Calculated properties

Crystal; Space group; Functional; Result
NiAu2GeO4; No. 10; r²SCAN+U; "hole effective mass along [010] 0.32 m0; hole effective mass m_h* at 11° to the [10−1] axis 0.82 m0; hole effective mass along [101] 2.5 m0"
SrCdTc2O8; I-4; DFT-r2SCAN; "effective mass of holes in the a–b plane 5.2 m0; effective mass of holes in the c direction 23 m0"
LiBiBr4; No. 12; r²SCAN+rVV10; "effective mass of holes in the c direction 0.96 m0; m_h* normal to the bc plane 2.4 m0; hole effective mass along [010] 2.9 m0"
SrCaF4; R-3m; DFT-r2SCAN; "effective mass of holes in the a–b plane 3.4 m0; effective mass of holes in the c direction 3.8 m0"
Mn2O(PO4); No. 62; r²SCAN+U; "hole effective mass along the a axis 1.5 m0; hole effective mass along [010] 2.3 m0; effective mass of holes in the c direction 7.0 m0"
C6H6LaNO8S; No. 2; r²SCAN+rVV10; "hole band mass in a direction inclined at 5° to [001] 7.3 m0; effective hole mass along a direction 2° from the a axis 9.8 m0"
C12H12N2O4S2; No. 15; r²SCAN+rVV10; "hole effective mass along [010] 9.4 m0; hole band mass in a direction inclined at 2° to [001] 11 m0; hole effective mass at 2° from the a* axis 31 m0"
SrAsSe2F; No. 129; r²SCAN+rVV10; "effective mass of holes in the a–b plane 0.065 m0; effective mass of holes in the c direction 36 m0"